HSE gives Ba6SbP3 in I-42d (carriers: electrons) a smallest principal electron effective mass (HSE06) of 0.31 mₑ, a me* (HSE06, heaviest direction) of 0.84 mₑ, an assured electron DOS mass mde calculated with the HSE06 hybrid functional of 0.44 mₑ, an electron complexity factor (HSE06) of 0.8, an assured electron complexity factor (HSE06) of 0.8 and a smallest HSE06 direct gap between the first and second conduction bands near the band edge of 0.34 eV.